DFT results

## tetragonal Ta2Ni3 in I4/mmm, tetragonal
r2SCAN results
unit cell volume (Z = 2): 135.1 Å³

## orthorhombic In4GaAs4P in Imm2, orthorhombic
MACE-MPA-0 (machine-learned potential) results
unit cell volume: 556.6 Å³
number of formula units Z: 2

## orthorhombic WMo3 in Immm, orthorhombic
HSE06 results
unit-cell volume: 124.1 Å³
number of formula units Z: 2

## trigonal Ba3MnSn2O9 in P-3m1, trigonal
r²SCAN+U results
unit-cell volume: 200.1 Å³
number of formula units Z: 1

## cubic Mg7Sc16CrO32 in P-43m, cubic
r2SCAN results
unit-cell volume (Z = 1): 670.9 Å³
volume per atom: 11.98 Å³

## orthorhombic Li2Cu2SiTe3Se in Pmn21, orthorhombic
r2SCAN results
cell volume V (Z = 2): 417.8 Å³
volume per atom: 23.21 Å³

## monoclinic ordered WS1.25Se0.75 in Cm, monoclinic
PET-MAD-S 1.6+D3(BJ) (machine-learned potential) results
unit-cell volume: 454.7 Å³
number of atoms in the cell: 24
volume per atom: 18.95 Å³

## AlTaO4 in C2/m
MACE-MPA-0 (machine-learned potential) results
unit cell volume: 292.6 Å³
number of atoms in the cell: 24